Simulation summary

learned potential, on a structure that it relaxed and DFT didn't run on (110) tetragonal triiron boride surface (space group I-4), slab: large finished: ΔE_H* (MLFF energy and relaxation, not DFT-relaxed) = -0.47 eV, ΔE_S* (MLFF energy and relaxation, not DFT-relaxed) = -2.00 eV, E_ads(H) − E_ads(S) from an MLIP (MLIP-relaxed structure, no DFT relaxation) = 1.53 eV